Calculated properties

PBEsol run on CdSn2ZnO4 (Pm, no. 6) finished: unit cell volume = 121.9 Å³, number of formula units Z = 1
PBEsol run on CdHgZn3S5 (R3m, no. 160) finished: conventional cell volume (hexagonal axes, 30 atoms) = 644.9 Å³
r2SCAN run on LaNi2Rh3 (P6/mmm, no. 191) finished: unit cell volume = 95.94 Å³, number of atoms in the cell = 6, volume per atom = 15.99 Å³
optB86b-vdW run on B2 TiRu (Pm-3m, no. 221) finished: volume of the unit cell (2 atoms) = 28.68 Å³